Computed values

CaP6N12H4 [Cmce, no. 64] | DFT (r2SCAN) | conduction-band density-of-states effective mass: 0.77 m0 | Nc at 300 K: 1.7e+19 cm^-3 | spacing of the two lowest CBs: 0.00 eV | hole effective mass mp*: 2.3 m0 | DOS effective mass m*_DOS (holes): 2.6 m0 | NV (300 K): 1.1e+20 cm^-3
Cs2MnI2Br4 [I4/mmm] | r2SCAN+U+rVV10 | conduction-band density-of-states effective mass: 0.37 m0 | Nc at 300 K: 5.6e+18 cm^-3 | energy of the next same-spin conduction band above the lowest conduction band: 0.07 eV | opposite-spin CB edge relative to the overall CB minimum: 2.63 eV | hole effective mass mp*: 0.99 m0 | DOS effective mass m*_DOS (holes): 2.9 m0
C3H4N4 [P-1] | r2SCAN+rVV10 | conduction-band density-of-states effective mass: 9.1 m0 | Nc at 300 K: 6.9e+20 cm^-3 | spacing of the two lowest CBs: 0.13 eV | hole effective mass mp*: 1.9 m0 | DOS effective mass m*_DOS (holes): 2.7 m0 | NV (300 K): 1.1e+20 cm^-3
CoKAsO4 [R-3, no. 148] | r2SCAN+U | conduction-band density-of-states effective mass: 0.46 m0 | Nc at 300 K: 7.9e+18 cm^-3 | energy of the next same-spin conduction band above the lowest conduction band: 0.26 eV | hole effective mass mp*: 12 m0 | DOS effective mass m*_DOS (holes): 11 m0 | NV (300 K): 9.4e+20 cm^-3
PbAgSF [P4/nmm, no. 129] | DFT (r2SCAN) | conduction-band density-of-states effective mass: 0.92 m0 | Nc at 300 K: 2.2e+19 cm^-3 | spacing of the two lowest CBs: 0.72 eV | hole effective mass mp*: 0.87 m0 | DOS effective mass m*_DOS (holes): 4.2 m0 | NV (300 K): 2.2e+20 cm^-3
HgAg2SiTe3Se [Cm, no. 8] | r2SCAN+rVV10 | conduction-band density-of-states effective mass: 0.22 m0 | Nc at 300 K: 2.6e+18 cm^-3 | spacing of the two lowest CBs: 1.03 eV | hole effective mass mp*: 0.33 m0 | DOS effective mass m*_DOS (holes): 0.55 m0 | NV (300 K): 1e+19 cm^-3
Au2Na4SbP [Amm2, no. 38] | DFT (r2SCAN) | conduction-band density-of-states effective mass: 0.36 m0 | Nc at 300 K: 5.5e+18 cm^-3 | spacing of the two lowest CBs: 0.36 eV | hole effective mass mp*: 0.45 m0 | DOS effective mass m*_DOS (holes): 0.83 m0 | NV (300 K): 1.9e+19 cm^-3
Zn3AsAt3 [Pm, no. 6] | r2SCAN+rVV10 | conduction-band density-of-states effective mass: 0.11 m0 | Nc at 300 K: 9.4e+17 cm^-3 | spacing of the two lowest CBs: 0.83 eV | hole effective mass mp*: 0.99 m0 | DOS effective mass m*_DOS (holes): 1.4 m0 | NV (300 K): 4e+19 cm^-3
Bi3Mg2Sr2 [C2/m, no. 12] | r2SCAN+rVV10 | conduction-band density-of-states effective mass: 0.30 m0 | Nc at 300 K: 4.1e+18 cm^-3 | spacing of the two lowest CBs: 0.68 eV | hole effective mass mp*: 0.37 m0 | DOS effective mass m*_DOS (holes): 0.89 m0 | NV (300 K): 2.1e+19 cm^-3
BaTeSe [C2, no. 5] | r2SCAN+rVV10 | conduction-band density-of-states effective mass: 0.58 m0 | Nc at 300 K: 1.1e+19 cm^-3 | spacing of the two lowest CBs: 0.20 eV | hole effective mass mp*: 1.4 m0 | DOS effective mass m*_DOS (holes): 4.2 m0 | NV (300 K): 2.2e+20 cm^-3
NASICON-type CuTi2P3O12 | DFT (r2SCAN) | conduction-band density-of-states effective mass: 8.8 m0 | Nc at 300 K: 6.5e+20 cm^-3 | spacing of the two lowest CBs: 0.00 eV | hole effective mass mp*: 23 m0 | DOS effective mass m*_DOS (holes): 20 m0 | NV (300 K): 2.3e+21 cm^-3
AgCs2AsBr6 [Fm-3m, no. 225] | r2SCAN+rVV10 | conduction-band density-of-states effective mass: 0.67 m0 | Nc at 300 K: 1.4e+19 cm^-3 | spacing of the two lowest CBs: 2.30 eV | hole effective mass mp*: 0.37 m0 | DOS effective mass m*_DOS (holes): 1.0 m0 | NV (300 K): 2.6e+19 cm^-3
BaSiO3 [P-1] | DFT (r2SCAN) | conduction-band density-of-states effective mass: 0.51 m0 | Nc at 300 K: 9.2e+18 cm^-3 | spacing of the two lowest CBs: 0.72 eV | hole effective mass mp*: 5.2 m0 | DOS effective mass m*_DOS (holes): 8.3 m0 | NV (300 K): 6e+20 cm^-3
AgFr5O2Te [P4/mmm, no. 123] | r2SCAN+rVV10 | conduction-band density-of-states effective mass: 0.42 m0 | Nc at 300 K: 6.9e+18 cm^-3 | spacing of the two lowest CBs: 1.29 eV | hole effective mass mp*: 1.8 m0 | DOS effective mass m*_DOS (holes): 7.5 m0 | NV (300 K): 5.2e+20 cm^-3
MgSrAsF [P4/nmm, no. 129] | DFT (r2SCAN) | conduction-band density-of-states effective mass: 0.44 m0 | Nc at 300 K: 7.2e+18 cm^-3 | spacing of the two lowest CBs: 0.78 eV | hole effective mass mp*: 0.70 m0 | DOS effective mass m*_DOS (holes): 6.8 m0 | NV (300 K): 4.4e+20 cm^-3
RbP7 [Pbcm, no. 57] | r2SCAN+rVV10 | conduction-band density-of-states effective mass: 2.5 m0 | Nc at 300 K: 1e+20 cm^-3 | spacing of the two lowest CBs: 0.00 eV | hole effective mass mp*: 0.85 m0 | DOS effective mass m*_DOS (holes): 0.96 m0 | NV (300 K): 2.4e+19 cm^-3
ReTlNaF6 [P-31c, no. 163] | DFT (r2SCAN) | conduction-band density-of-states effective mass: 37 m0 | Nc at 300 K: 5.7e+21 cm^-3 | energy of the next same-spin conduction band above the lowest conduction band: 0.01 eV | DOS effective mass m*_DOS (holes): 34 m0 | NV (300 K): 4.9e+21 cm^-3 | energy separation to the next valence band of the same spin: 0.00 eV
PON [P1] | DFT (r2SCAN) | conduction-band density-of-states effective mass: 1.2 m0 | Nc at 300 K: 3.1e+19 cm^-3 | spacing of the two lowest CBs: 0.00 eV | hole effective mass mp*: 8.2 m0 | DOS effective mass m*_DOS (holes): 6.9 m0 | NV (300 K): 4.6e+20 cm^-3
ScBiTeO6 [P-31c, no. 163] | DFT (r2SCAN) | conduction-band density-of-states effective mass: 0.56 m0 | Nc at 300 K: 1e+19 cm^-3 | spacing of the two lowest CBs: 0.85 eV | hole effective mass mp*: 0.65 m0 | DOS effective mass m*_DOS (holes): 0.63 m0 | NV (300 K): 1.3e+19 cm^-3
AlScSr2Se5 [Cmc21, no. 36] | r2SCAN+rVV10 | conduction-band density-of-states effective mass: 0.78 m0 | Nc at 300 K: 1.7e+19 cm^-3 | spacing of the two lowest CBs: 0.30 eV | hole effective mass mp*: 1.1 m0 | DOS effective mass m*_DOS (holes): 1.4 m0 | NV (300 K): 4.2e+19 cm^-3
SbSe2 [Cm, no. 8] | r2SCAN+rVV10 | conduction-band density-of-states effective mass: 0.21 m0 | Nc at 300 K: 2.3e+18 cm^-3 | spacing of the two lowest CBs: 0.66 eV | hole effective mass mp*: 0.45 m0 | DOS effective mass m*_DOS (holes): 0.54 m0 | NV (300 K): 9.9e+18 cm^-3
MoMgLiCl6 [P-31c, no. 163] | r2SCAN+U | conduction-band density-of-states effective mass: 8.6 m0 | Nc at 300 K: 6.4e+20 cm^-3 | energy of the next same-spin conduction band above the lowest conduction band: 0.00 eV | hole effective mass mp*: 2.9 m0 | DOS effective mass m*_DOS (holes): 3.6 m0 | NV (300 K): 1.7e+20 cm^-3
double perovskite RuLaCa2O6 | DFT (r2SCAN) | conduction-band density-of-states effective mass: 5.7 m0 | Nc at 300 K: 3.4e+20 cm^-3 | energy of the next same-spin conduction band above the lowest conduction band: 0.00 eV | hole effective mass mp*: 6.4 m0 | DOS effective mass m*_DOS (holes): 4.9 m0 | NV (300 K): 2.7e+20 cm^-3
PuK2S3 [C2/m, no. 12] | r2SCAN+rVV10 | conduction-band density-of-states effective mass: 8.2 m0 | Nc at 300 K: 5.9e+20 cm^-3 | energy of the next same-spin conduction band above the lowest conduction band: 0.03 eV | opposite-spin CB edge relative to the overall CB minimum: 1.32 eV | hole effective mass mp*: 3.9 m0 | DOS effective mass m*_DOS (holes): 3.0 m0